Computed values

With r²SCAN+rVV10, we obtain for tetragonal BiOCl (P4/nmm) a unit cell volume of 111.0 Å³ and a number of atoms in the cell of 6.
Calculations on HgMnSeTe (P3m1) with PBEsol yield a cell volume of 235.7 Å³, a number of atoms in the cell of 8 and a volume per atom of 29.47 Å³.
With r²SCAN+U, we obtain for the iron oxide Fe9O14 (P2_1/c) a conventional cell volume of 465.5 Å³, a number of formula units Z of 2 and a volume per atom of 10.12 Å³.
With PBEsol, we obtain for the Ir-Ni compound IrNi6 (R-3m) a volume of the unit cell (hexagonal axes) of 234.7 Å³ and a number of formula units Z of 3.
With r²SCAN, we obtain for burnt lime (CaO) (P6_3/mmc) a unit cell volume of 54.97 Å³, a number of formula units Z of 2 and a volume per atom of 13.74 Å³.
With PBEsol, we obtain for the titanium nickel silicide TiNiSi2 (P4/mmm) a volume of the conventional unit cell of 49.93 Å³ and a number of atoms in the cell of 4.
Calculations on ZnSbS (Pnma) with PET-OMat-S (machine-learned potential) yield a unit cell volume (Z = 4) of 314.3 Å³.
With HSE06, we obtain for La2Zr2Se7 (Fd-3m) a volume of the conventional unit cell (88 atoms) of 2493 Å³.
Calculations on VGe (P213) with PET-OMat-S (machine-learned potential) yield a unit-cell volume (Z = 4) of 116.5 Å³ and a volume per atom of 14.56 Å³.
Calculations on the Au-Hg-Cd compound AuHgCd (P3m1) with r²SCAN+rVV10 yield a unit-cell volume (3 atoms) of 61.32 Å³.
With PBE+D3(BJ), we obtain for 6H-plumbous iodide a unit cell volume of 377.3 Å³ and a number of atoms in the cell of 9.
With r²SCAN+U, we obtain for the lanthanum silver iron oxide La3AgFe4O12 (Pm) a unit cell volume (Z = 1) of 234.2 Å³.
With r²SCAN, we obtain for the copper rhodium sulfide CuRhS4 (P2_1/c) a volume of the unit cell of 190.6 Å³ and a number of atoms in the cell of 12.
With SOGGA, we obtain for kotulskite (PdTe) (P63/mmc) a unit cell volume of 82.80 Å³ and a number of formula units Z of 2.
With PBEsol, we obtain for Sc3C2 (P-3m1) a unit cell volume of 80.37 Å³ and a number of atoms in the cell of 5.
Calculations on NbRu4Sc2Si4Ta (Pm) with PBE yield a unit cell volume of 184.8 Å³, a number of atoms in the cell of 12 and a volume per atom of 15.40 Å³.